Zn2InPN4 in Pmn21, temperature: 300, mass of: In, mass: 65.4; Boltzmann equation in r2SCAN, with In's mass set to 65.4; share of the lattice thermal conductivity that is tunnelling between modes at 300 K by the Boltzmann equation in r2SCAN, with one element's mass changed 0.56 %; share of the heat-carrying phonons' scattering that is by four-phonon collisions at 300 K by the Boltzmann equation in r2SCAN, with one element's mass changed 3.6 %; free path beyond which half of the heat is carried at 300 K by the Boltzmann equation in r2SCAN, with one element's mass changed 276.2 nm; lattice thermal conductivity along a at 300 K by the Boltzmann equation in r2SCAN, with one element's mass changed 31.62 W/(m K); lattice thermal conductivity along b at 300 K by the Boltzmann equation in r2SCAN, with one element's mass changed 26.04 W/(m K); lattice thermal conductivity along c at 300 K by the Boltzmann equation in r2SCAN, with one element's mass changed 33.48 W/(m K)
Sc2In4O9 in P-3c1, temperature: 300, mass of: Sc, mass: 114.8; Boltzmann equation in r2SCAN, with Sc's mass set to 114.8; share of the lattice thermal conductivity that is tunnelling between modes at 300 K by the Boltzmann equation in r2SCAN, with one element's mass changed 5.97 %; share of the heat-carrying phonons' scattering that is by four-phonon collisions at 300 K by the Boltzmann equation in r2SCAN, with one element's mass changed 4.7 %; free path beyond which half of the heat is carried at 300 K by the Boltzmann equation in r2SCAN, with one element's mass changed 101.4 nm; lattice thermal conductivity along a at 300 K by the Boltzmann equation in r2SCAN, with one element's mass changed 12.88 W/(m K); lattice thermal conductivity along b at 300 K by the Boltzmann equation in r2SCAN, with one element's mass changed 12.88 W/(m K); lattice thermal conductivity along c at 300 K by the Boltzmann equation in r2SCAN, with one element's mass changed 13.37 W/(m K)